CdBi2S4 (space group R-3m) was studied in rev-vdW-DF2, where its conventional cell volume (hexagonal axes) equals 512.5 Å³ and its number of formula units Z equals 3.